{"compound": "SnV4Se8", "space_group": "F-43m", "method": "r²SCAN", "incompressibility K [GPa]": 55.2}
{"compound": "PbPaCl6", "space_group": "P-31c", "method": "r2SCAN+rVV10", "net spin moment [Bohr magnetons per atom]": 0.12}
{"compound": "film of Si3N4(10-10) [P63/m] on PbS(100) [Fm-3m]", "method": "r2SCAN+rVV10", "work of separation W_sep [J/m^2]": 1.29, "smallest cross-interface atomic separation [Å]": 2.13, "interface dipole barrier [eV]": 1.55}
{"compound": "PdSn6", "space_group": "P4/mmm", "method": "SevenNet-l3i5 (machine-learned potential)", "remark": "doubtful: it relaxed to a cell whose proportions differ from the given one's by over 8%; without LO-TO splitting", "highest-frequency Γ mode without LO–TO splitting [cm^-1]": 121}
{"compound": "CsBeAsO4", "space_group": "Pna21", "method": "r²SCAN", "formation energy from the elements [eV/atom]": -2.10}
{"compound": "PtCuZnAl", "space_group": "F-43m", "method": "r²SCAN", "plasma energy ħω_p [eV]": 8.54, "rms band velocity at the Fermi level [×10⁵ m/s]": 12.0, "bulk resistivity × electron mean free path [×10⁻¹⁶ Ω m²]": 8.19}
{"compound": "HfFe2Si2", "space_group": "Pbcm", "method": "r²SCAN", "Fermi-level DOS projected onto Hf 5d orbitals (per eV per Hf atom)": 0.63, "Fermi-level DOS projected onto Fe 3d orbitals (per eV per Fe atom)": 0.69, "Fermi-level DOS projected onto Si 3p orbitals (per eV per Si atom)": 0.13}
{"compound": "K2B2Se3O10", "space_group": "Pnma", "method": "HSE06", "calculated E_g^dir [eV]": 5.65, "calculated band gap in the presence of spin-orbit coupling [eV]": 5.64}